[r2SCAN meta-GGA] ScZr3Sn2C2 [P3m1, trigonal]: occupation n_3d per Sc atom = 1.8, normalized first moment of the occupied Sc 3d projected density of states about EF = -2.17 eV, occupation n_4d per Zr atom = 2.9, occupation n_5s per Sn atom = 1.5, normalized first moment of the occupied Sn 5s projected density of states about EF = -7.47 eV, occupation n_5p per Sn atom = 2.8
[r2SCAN with HSE06 band edges] beta-Li3PO4, vacancy on the O sublattice, Wyckoff site 2a, (x, y, z) = (0, 0.82, 0.83), atomic chemical potentials minimizing the defect formation energy (remark: further charges may be stable): energy of formation for net charge +2 with the electron chemical potential at the VBM = -4.15 eV, energy of formation for net charge +1 with the electron chemical potential at the VBM = -1.69 eV, energy of formation for net charge 0 with the electron chemical potential at the VBM = 1.02 eV